Simulation summary

Within r²SCAN, NaGe3P3 [Pmc21] (at 300 K) is found to have a size of cubic forces relative to harmonic forces in per cent for classical thermal motion of 16, a percentage contribution of four-phonon processes to the scattering of heat-carrying phonons of 12 and a percentage of lattice thermal conductivity from wave-like tunnelling of 2.

A missing Ga atom in chalcopyrite silver gallium sulfide was studied in r2SCAN with HSE06 band edges (remark: further charges may be stable), where its (+2/+1) double donor level above the valence band equals 0.01 eV, its (+2/+1) double donor level below the conduction band equals 2.24 eV, its (−1/−2) double acceptor level above the valence band equals 1.14 eV and its (−1/−2) double acceptor level below the conduction band equals 1.11 eV.